DFT results

GGA-PBEsol predicts that TiTaSi2 (P2_1/m, monoclinic) has a cell volume V of 117.8 Å³, a number of atoms in the cell of 8 and a volume per atom of 14.72 Å³.

GGA-PBE gives TmCr6Sn6 (Cmmm, orthorhombic) a unit cell volume of 485.4 Å³ and a number of atoms in the cell of 26.

TM predicts that dizirconium silicide (I4/mcm, tetragonal) has a unit cell volume (12 atoms) of 229.3 Å³.

r2SCAN+D4 predicts that BiGa2Te2 (P-3m1, trigonal) has a unit cell volume (Z = 2) of 324.8 Å³ and a volume per atom of 32.48 Å³.

GGA-PBE gives YScN2 (P2/m) a volume of the conventional unit cell of 52.96 Å³, a number of formula units Z of 1 and a volume per atom of 13.24 Å³.

GGA-PBEsol predicts that Ga3AlN3P (Ima2, orthorhombic) has a cell volume V (Z = 4) of 422.1 Å³ and a volume per atom of 13.19 Å³.

r²SCAN predicts that BeAg2GeSe4 (Fmm2, orthorhombic) has a unit cell volume of 737.5 Å³ and a number of atoms in the cell of 32.

r²SCAN predicts that LaPtZn2Ge (Imm2, orthorhombic) has a volume of the unit cell of 193.0 Å³, a number of formula units Z of 2 and a volume per atom of 19.30 Å³.

r²SCAN gives HfZr2Pd4As4 (Pm, monoclinic) a cell volume V of 199.7 Å³ and a number of formula units Z of 1.

PET-OMat-S (machine-learned potential) predicts that PbMgSSe (P4/mmm, tetragonal) has a cell volume V of 99.22 Å³, a number of atoms in the cell of 4 and a volume per atom of 24.81 Å³.

r²SCAN predicts that LaFeRhSi2 (F222, orthorhombic) has a unit cell volume of 339.9 Å³ and a number of atoms in the cell of 20.

WC gives Ag2HgI4 (P-42m) a unit-cell volume (7 atoms) of 255.6 Å³.